Calculated properties

K₂GeAs₂ in #72, Ge_{As} defect, optimal growth conditions for forming the defect; r²SCAN+rVV10 with HSE06 band edges; defect formation energy of the +1 charge state for EF at the valence band edge 0.74 eV; defect formation energy of the 0 charge state for EF at the valence band edge 0.66 eV; defect formation energy of the -1 charge state for EF at the valence band edge 1.61 eV
NpB₂ in #191; DFT (r2SCAN); density of electronic states at εF 0.59 per eV per atom
α-FeP₄, holes in the valence band; r²SCAN + spin-orbit coupling (remark: The undoped crystal's own electrons and holes change the coefficient by 10 μV/K or more up to 10¹⁸ per cm³ at 900 K, and the second set's often at heavier doping and lower temperature too. Those values hang on the gap, and on giving electrons and holes the same relaxation time. r2SCAN usually makes a gap too narrow); Seebeck coefficient at 300 K and a carrier concentration of 1e+18 cm⁻³ 586 μV/K; Seebeck coefficient at 300 K and a carrier concentration of 1e+19 cm⁻³ 389 μV/K; Seebeck coefficient at 300 K and a carrier concentration of 1e+20 cm⁻³ 204 μV/K; Seebeck coefficient at 300 K and a carrier concentration of 1e+21 cm⁻³ 83 μV/K
Cu₆Si in #166; DFT (r2SCAN); mean atomic volume 11.6 Å3/atom
NaRhZrO₄ in #74, V_{Rh} defect; r²SCAN with HSE06 band edges (remark: further charges may be stable); (2-/3-) CTL above the VBM 1.25 eV; (2-/3-) CTL below the CBM 1.83 eV
PbS(100)/SrTe(100); r²SCAN+rVV10 with HSE06 band edges; band offset VBM(PbS) − VBM(SrTe) 0.43 eV
SrCu2GeSb2 in P-3m1, on the lattice of SrCu2SnSb2; PET-MAD-S 1.6 (machine-learned potential); K0 39 GPa
In₃Pb in #221; DFT-PBEsol (remark: doubtful); average DOS within approximately ±0.2 eV of the Fermi level 0.398 states/eV per atom; ⟨vF⟩ 10.32 10⁵ m/s
Rb₂DyErSe₄ in #10; r²SCAN+rVV10; electron DOS mass mde 1.2 mₑ; effective density of states in the conduction band at 300 K 3.3e+19 cm⁻³; energy distance from the lowest conduction band to the next 0.00 eV; hole effective mass mh* 0.70 mₑ; density-of-states mass md* for holes 1.4 mₑ; effective density of states at the valence band edge at 300 K 4.2e+19 cm⁻³
SrMg₂Ag(100) in #63, terminated by SrMg₂Ag over SrMg₂Ag; DFT (r2SCAN); direction-averaged surface stress (tensile positive) 0.6 N/m
Ba₃Ag₅ in #63; DFT (r2SCAN); ωp 2.63 eV; rms band velocity at the Fermi level 4.45 ×10⁵ m/s; ρλ 34.1 ×10⁻¹⁶ Ω m²; ħω_p,min 2.44 eV; maximum plasma frequency 2.94 eV; product of resistivity and electron mean free path along the most favourable axis 28.5 ×10⁻¹⁶ Ω m²
InBrI2 in P-1; DFT (LDA); enthalpy of formation -0.95 eV atom⁻¹